DFT results

crystal; symmetry; functional; remark; net moment per formula unit [μB]
CaCuI; No. 164; r²SCAN; -; 0.00
delafossite CoCuO2; No. 166; PBEsol; -; 0.00
Sc5MnCu4; P4/mmm; LDA; other calculations of this phase find no net moment; 1.21
Na2CdSn3O8; R-3m; HSE06; -; 0.00
F4RbTl; No. 141; PBE; -; 0.00
Nb3Pt; No. 8; r²SCAN; -; 0.00
AlCl6InSn; No. 33; r²SCAN; -; 0.00
CsRbS2; No. 59; r²SCAN+rVV10; -; 0.00
half-Heusler GeIrNb; No. 216; HSE06; -; 0.00
B2C4Th9; No. 10; r²SCAN; -; 0.00
AgNi; No. 194; LAK; "doubtful; another spin order may be lower"; 0.59
PdBiPo; P213; r²SCAN+rVV10; -; 0.00
NbO4Sb; No. 60; r²SCAN+rVV10; -; 0.00
Br5KLi4; No. 9; r²SCAN; -; 0.00
BaCrH6Ru; No. 9; r²SCAN; -; 0.00
Ag3MnO3; No. 136; PBE+U; another spin order may be lower; 3.82
Nb5Se2; No. 139; r²SCAN; -; 0.00
PbSe; I213; PBE; -; 0.00
Eu4LuS12Sn3; No. 26; r²SCAN; -; 13.51
OsSSi; No. 31; r²SCAN; -; 0.00
tetragonal KN3; I4/mcm; r²SCAN+rVV10; -; 0.00
12R-lead iodide; -; HSE06+D3; -; 0.00
Hf(CN2)2; C2/c; PBE; -; 0.00
IrOsTaZn; No. 216; PBE; -; 0.00